DFT results

## ilmenite MgSnO3
r2SCANh results
unit cell volume (hexagonal axes, Z = 6): 335.4 Å³

## Ba2N6BrF (Pm)
PET-MAD-S 1.6 (machine-learned potential) results
unit cell volume: 193.6 Å³
number of formula units Z: 1

## magnesium manganese vanadium oxide Mg2Mn2VO5 (Immm)
r2SCAN+U results
unit cell volume (20 atoms): 202.8 Å³

## K2N2Cl (C2/m)
PBEsol results
unit cell volume: 229.9 Å³
number of formula units Z: 2